Calculated properties

## ordered Mg0.5Cd0.5Se in #115, (001) surface, top layer a half layer of Cd, then Se, from the bulk band edges
r2SCAN+rVV10 results
surface ionization energy: 6.10 eV

## CoNiPt2 in #12
DFT-PBEsol results
density of states within about 0.2 eV of the Fermi level: 1.100 states/eV per atom
mean Fermi velocity: 3.208 10⁵ m/s
spin polarisation near the Fermi level: -60.06 %
shear modulus (Hill average): 119.2 GPa
Young's modulus (Hill average): 309.5 GPa
largest spin moment on one atom: 1.940 μB

## CuSn2SeS3 in R-3m
DFT-r2SCAN results
interband ε2 (0.5 eV): 2.6
interband ε2 (0.75 eV): 0.92
interband ε2 (1 eV): 0.68
interband ε2 (1.25 eV): 1.5
interband ε2 (1.5 eV): 3.9
interband ε2 (2 eV): 5.2

## FrO3Pd2 in #166
DFT-r2SCAN results
distance to the next valence band: 0.00 eV

## F6OsRb in #166
r2SCAN shifted to the HSE06 gap results
refractive index at long wavelengths: 1.57
electronic permittivity: 2.45
refractive index at 589 nm: 1.58
birefringence at long wavelengths: 0.016
birefringence at 589 nm: 0.017
Abbe number: 41

## Pb3Nb4O13 in R3m
DFT-r2SCAN results
electrons per atom (filled shells, O 2p): 4.9
band centre from the valence band top (filled shells, O 2p): -2.38 eV

## O5Sc2Zn2 in #160, at 600 kelvin
DFT-r2SCAN results
lattice thermal conductivity (a): 5.6 W/(m K)
lattice thermal conductivity (b): 5.6 W/(m K)
lattice thermal conductivity (c): 4.0 W/(m K)

## Co2Fe2Ni2Pd in #8, R3m ordering, 25% unlike pairs
DFT-r2SCAN results
theoretical band gap: 0.00 eV

## Ni2SnTe2, two-dimensional structure, two monolayers in the same orientation, tellurium above tellurium
rev-vdW-DF2 results
density of states within about 0.2 eV of the Fermi level: 0.645 states/eV per atom

## ordered Sn0.5Ge0.25Si0.25 in #122, at 600 kelvin
DFT-r2SCAN results
frequency below which heat is carried (50%): 35 cm-1
frequency below which heat is carried (90%): 70 cm-1

## Mg6O8Ti in #225, O interstitial
r2SCAN with HSE06 band edges results
transition level above valence band (+3/+2): 0.67 eV
transition level below conduction band (+3/+2): 4.80 eV
transition level above valence band (+2/+1): 0.75 eV
transition level below conduction band (+2/+1): 4.72 eV
transition level above valence band (+1/0): 1.40 eV
transition level below conduction band (+1/0): 4.07 eV

## HgP2 in #164
r2SCAN+rVV10 results
field gradient Vzz (P): -5.85 ×10²¹ V/m²
field gradient's asymmetry (P): 0.00

## AgAuTiZn in #216
DFT-r2SCAN results
absorption of a small sphere in water (400 to 700 nm): 15 μm²/μm³
absorption of a small sphere in water (700 to 1350 nm): 6.6 μm²/μm³

## Mg5Pt4Zn4 in I4/m
DFT-r2SCAN results
electrons per atom (filled shells, Pt 5d): 9.5
band centre from the Fermi level (filled shells, Pt 5d): -3.41 eV
electrons per atom (filled shells, Zn 3d): 10
band centre from the Fermi level (filled shells, Zn 3d): -7.59 eV

## bismuth metasilicate in #15
DFT-r2SCAN results
rms displacement along one axis at 298 K (Bi): 0.099 Å
rms displacement along one axis at 298 K (Si): 0.088 Å
rms displacement along one axis at 298 K (O): 0.126 Å

## Ca2MnNb2O8 in #15
r2SCAN+U results
elastic constant (C46): 0.1 GPa

## Br5CaRb2Tl in #123
r2SCAN shifted to the HSE06 gap with spin–orbit coupling results
refractive index at long wavelengths: 1.74
electronic permittivity: 3.03
refractive index at 589 nm: 1.79
birefringence at long wavelengths: 0.043
birefringence at 589 nm: 0.043
Abbe number: 20

## Sc4HfTiIn6 in I4/mmm, +0.75% biaxial strain in the (001) plane
DFT-PBEsol results
remark: doubtful: two programs disagree under PBEsol
magnetic moment: 0.13 μB/atom

## EuNpP2 in #166
DFT-r2SCAN results
formation energy: -1.50 eV/atom

## La4P5Th in #87
r2SCAN+rVV10 results
mean interband ε2 from 800 to 2500 nm: 0.92

## BiGaHf2Ni2 in #122, electrons as charge carriers
r2SCAN with spin–orbit coupling results
remark: The undoped crystal's own electrons and holes change the coefficient by 10 μV/K or more up to 10¹⁹ per cm³ at 600 K and up to 10²⁰ at 900 K, and the second set's often at heavier doping and lower temperature too. Those values hang on the gap, and on giving electrons and holes the same relaxation time. HSE06 gives these bands a gap of 0.42 eV
Seebeck coefficient at 300 K (doping 1e+18 per cm³): -501 μV/K
Seebeck coefficient at 300 K (doping 1e+19 per cm³): -310 μV/K
Seebeck coefficient at 300 K (doping 1e+20 per cm³): -158 μV/K
Seebeck coefficient at 300 K (doping 1e+21 per cm³): -46 μV/K

## HoKS2 in #166
r2SCAN+rVV10 results
elastic constant (C11): 106 GPa
elastic constant (C12): 27.3 GPa
elastic constant (C13): 28.2 GPa
elastic constant (C33): 83.0 GPa
elastic constant (C44): 32.8 GPa
elastic constant (C14): 11.7 GPa

## S3SbY in #11, at 300 kelvin
r2SCAN+rVV10 results
cubic forces at classical thermal displacements percent of harmonic: 18
four phonon percent of heat carrying phonons scattering: 6
tunnelling percent of conductivity: 5

## Mn3ZnC in Pm-3m
DFT-r2SCAN results
spin polarisation at Fermi level: -13 %

## CaY3Zn4 in #123
DFT-r2SCAN results
shear modulus: 38.1 GPa
Young's modulus: 93.6 GPa
Poisson ratio: 0.23
density: 5.14 g/cm³
hydrostatic bulk modulus: 57.8 GPa
universal anisotropy index: 0.44

## CrO6Sb2 in #136
DFT-r2SCAN results
volume: 11.6 Å³/atom

## LaNi5Zn7 in Imm2
DFT-r2SCAN results
nearest neighbours (Ni–Zn): 2.45 Å
nearest neighbours (Ni–Ni): 2.47 Å
nearest neighbours (Zn–Zn): 2.55 Å
nearest neighbours (La–Zn): 2.89 Å

## InNiSr in #62
DFT (LDA) results
theoretical band gap: 0.00 eV

## Ca2Ir3Ga in R-3m
DFT-r2SCAN results
colour CIELAB (L*): 84
colour CIELAB (a*): -3
colour CIELAB (b*): 2
colour CIELAB (C*): 4

## Cl5Fr4K in #71
r2SCAN+rVV10 results
electron effective mass: 0.38 m_e

## Mg7Rh3 in C2/m
DFT-r2SCAN results
absorption of a small sphere in water (400 to 700 nm): 19 μm²/μm³
absorption of a small sphere in water (700 to 1350 nm): 6.5 μm²/μm³

## Cs2Se4Te in #12
r2SCAN+rVV10 shifted to the HSE06 gap results
refractive index at 589 nm (at 38° from a): 2.82
refractive index at 589 nm (along b): 3.67
refractive index at 589 nm (at 12° from c): 3.66